DFT results

At the r2SCAN level, Zn8Al16O31 [R3m] shows a unit cell volume (hexagonal axes) of 1574 Å³ and a number of atoms in the cell of 165.
According to PBEsol, La3Rh4Ge4 [Immm] has a unit cell volume (22 atoms) of 438.9 Å³.
At the r2SCAN level, Ti4V4Fe15Si9 [R3m] shows a cell volume (hexagonal axes, Z = 3) of 1061 Å³ and a volume per atom of 11.05 Å³.
At the PBEsol level, Au8SF6 [R-3] shows a cell volume (hexagonal axes) of 713.6 Å³ and a number of formula units Z of 3.
At the r2SCAN level, LaAuO3 [P2_1/m] shows a cell volume of 157.7 Å³, a number of atoms in the cell of 10 and a volume per atom of 15.77 Å³.
According to rMS-RPBEl, BaSrS2O6 [R-3] has a volume of the unit cell (hexagonal axes) of 545.5 Å³ and a number of atoms in the cell of 30.
At the MS0 level, K3Mg2F7 [I4/mmm] shows a conventional cell volume (24 atoms) of 334.3 Å³ and a volume per atom of 13.93 Å³.
At the r2SCAN level, Sc5Si3 [P63/mcm] shows a unit cell volume (16 atoms) of 314.2 Å³ and a volume per atom of 19.64 Å³.
According to HSE06, Ti2SeS5 [Pm] has a unit cell volume of 165.5 Å³, a number of formula units Z of 1 and a volume per atom of 20.69 Å³.
At the r2SCAN+rVV10 level, CsTmZnTe3 [Cmcm] shows a cell volume of 837.4 Å³ and a number of formula units Z of 4.
According to PBEsol, InSn2Bi [I-42d] has a volume of the conventional unit cell (Z = 4) of 590.2 Å³.
According to PBEsol, In5P2As3 [R3m] has a unit cell volume (hexagonal axes) of 811.3 Å³ and a number of formula units Z of 3.